Fr2SnCl6 in Fm-3m, No. 225 by r²SCAN+rVV10 shifted to the HSE06 gap → direct absorption onset at α = 10 μm⁻¹ 5.09 eV, α at 589 nm (direct transitions only) 0.00 per μm, ideal solar cell efficiency for a 0.5 μm thick absorber with direct absorption only 0.0 %